Calculated properties

CuAg(001) (space group P2$_{1}$/m), 17.9 Å film by r2SCAN => near-Fermi-level density of states (DOS, window half-width ≈ 0.2 eV) 0.267 states/eV per atom
NbPd2Al (space group P63/mmc) by r2SCAN => near-Fermi-level density of states (DOS, window half-width ≈ 0.2 eV) 0.652 states/eV per atom
GaV$_{3}$N (space group Cmcm) by BEEF-vdW => near-Fermi-level density of states (DOS, window half-width ≈ 0.2 eV) 0.818 states/eV per atom
Pt$_{4}$MgCa$_{2}$Ge$_{3}$ (space group P$\bar{4}$m2) by AM05 => near-Fermi-level density of states (DOS, window half-width ≈ 0.2 eV) 0.564 states/eV per atom
NiCoTiHf (space group Amm2), on the lattice of HfZrCoNi by LDA => near-Fermi-level density of states (DOS, window half-width ≈ 0.2 eV) 0.966 states/eV per atom, Fermi velocity averaged over the Fermi surface 2.464 10⁵ m/s
AgPt$_{6}$Mg (space group Fm$\bar{3}$m) by HSE06 (remark: doubtful) => near-Fermi-level density of states (DOS, window half-width ≈ 0.2 eV) 0.684 states/eV per atom
Ca$_{3}$Sr$_{2}$Rb (space group P4/mmm) by PBEsol+D3(BJ) => near-Fermi-level density of states (DOS, window half-width ≈ 0.2 eV) 1.055 states/eV per atom
TaSeTe (space group P3m1) by r2SCAN+SOC => near-Fermi-level density of states (DOS, window half-width ≈ 0.2 eV) 0.610 states/eV per atom, Fermi velocity averaged over the Fermi surface 4.613 10⁵ m/s
Sc$_{2}$N (space group P6$_{3}$mc) by HSE12 => near-Fermi-level density of states (DOS, window half-width ≈ 0.2 eV) 0.448 states/eV per atom
Ga$_{5}$Ru$_{2}$Sr (space group Immm) by TASK => near-Fermi-level density of states (DOS, window half-width ≈ 0.2 eV) 0.433 states/eV per atom
CoW (space group P4/mmm) by r2SCAN => near-Fermi-level density of states (DOS, window half-width ≈ 0.2 eV) 0.509 states/eV per atom, Fermi velocity averaged over the Fermi surface 6.000 10⁵ m/s
inverse trirutile WCr$_{2}$O$_{6}$(100), 6.8 Å film by PBEsol (remark: not the ground state) => near-Fermi-level density of states (DOS, window half-width ≈ 0.2 eV) 0.369 states/eV per atom, spin polarisation near the Fermi level 70.56 %, max. atomic spin moment m$_{s}$ 2.446 μB
CoFe$_{4}$(10$\bar{1}$0) (space group P$\bar{3}$m1), 4.2 Å film by HSE06 => near-Fermi-level density of states (DOS, window half-width ≈ 0.2 eV) 0.361 states/eV per atom, spin polarisation near the Fermi level -32.87 %, max. atomic spin moment m$_{s}$ 3.236 μB
PtVMoS6 (space group Cm), at 4 GPa by HSE06 => near-Fermi-level density of states (DOS, window half-width ≈ 0.2 eV) 0.193 states/eV per atom